DFT results

1. (01-15) Hf3UN4 surface (R-3m): r2SCAN work function 2.68 eV
2. Y5Rh4Ir (P4/mmm), (001) surface, ending in half a plane of Rh over Y, Rh, Y, Rh, Y and Ir: r2SCAN work function 3.59 eV
3. (01-12) Zn3PtMg2 surface (R-3m), Mg-terminated, with PtZn beneath: r2SCAN work function 3.77 eV
4. (11-22) Mo3NiLi2N6 surface (P6_3/mcm): r2SCAN work function 5.17 eV
5. (100) PtBi2O4 surface (P4/ncc): r2SCAN work function 5.47 eV
6. (010) Pd2Ca2Ge surface (Fdd2), Ca-terminated, with 2 Pd beneath: r2SCAN work function 2.59 eV
7. IrNi4 (I4/m), (100) surface, 8.4 Å film: optPBE-vdW work function 5.09 eV
8. MnNbS5 (P21/m), (201) surface, ending in half a plane of S over 2 S, half a plane of S and S: r2SCAN+rVV10 work function 4.98 eV
9. (310) GaCu2Sr2 surface (Immm): r2SCAN work function 3.00 eV
10. (110) BaB6 surface (Pm-3m), terminated by half a plane of BaB2, with 2 B beneath: r2SCAN work function 3.19 eV [observed: BaB6 (Pm-3m): work function 3.45 eV (thermionic emission)]
11. (101) Ti5HfN5 surface (C2/m): r2SCAN work function 2.81 eV
12. (101) Ti3Te surface (I-4), Te-terminated, with Ti and Ti beneath: r2SCAN work function 3.71 eV
13. MgHfRhIr (F-43m), (100) surface, ending in MgHf over RhIr: r2SCAN work function 3.79 eV
14. (130) GaZr3N surface (Cmcm): r2SCAN work function 3.77 eV
15. (100) Ga4Zn3Ca2Ge surface (P-4m2), CaZnGa2Ge-terminated, with CaZn2Ga2 beneath: r2SCAN work function 3.91 eV
16. (10-10) In2CuNi2 surface (P-3m1), t_film = 7.1 Å: HSE06 (remark: doubtful) work function 4.29 eV
17. NiRh3Cd2 (R-3m), (20-25) surface, no spin: r2SCAN work function 4.45 eV
18. (001) Rh4YSi2 surface (Pnma), terminated by 2 Rh, with Y beneath: r2SCAN work function 3.99 eV
19. Pd2In (Pnma), (013) surface: r2SCAN work function 4.63 eV
20. (10-10) In3AgPt2Y3 surface (P-62m), t_film = 13.3 Å: HSE06 work function 3.46 eV
21. (10-11) Nb3CoS6 surface (P6_322), S-terminated, with Nb, S, S, Nb, S, S, Nb, S and Co beneath: r2SCAN work function 4.54 eV
22. (110) AgPt2Mo surface (P4/mmm), t_film = 7.9 Å: HSE06 work function 4.71 eV
23. (102) BiNdBr surface (P4/nmm): r2SCAN+rVV10 work function 3.10 eV
24. (100) PdCo6 surface (I4/mmm), t_film = 6.3 Å: r2SCAN+rVV10 work function 4.50 eV